Simulation summary

SevenNet-0 (machine-learned potential) gives MnCu2Ge (Cmcm) a cell volume (Z = 4) of 206.1 Å³.